Calculated properties

When YAgAs (P6<sub>3</sub>/mmc) is calculated with WC, the unit cell volume is 122.8 Å³ and the number of atoms in the cell is 6.